First-principles data

Task: estimate the PBEsol result for SnIn2Au6 (C2/m).
Answer: conventional cell volume 343.5 Å³, number of atoms in the cell 18 and volume per atom 19.08 Å³

Task: estimate the AM05 result for MgYLa2 (Pmmm).
Answer: conventional cell volume (Z = 1) 127.0 Å³

Q: What does HSE06 give for Ba3PtAu8 (R-3m)?
A: The conventional cell volume (hexagonal axes) is 829.1 Å³ and the number of atoms in the cell is 36.

Q: What does r²SCAN+rVV10 give for Ga2Hg3Te5Br2 (Amm2)?
A: The conventional cell volume (Z = 2) is 784.8 Å³.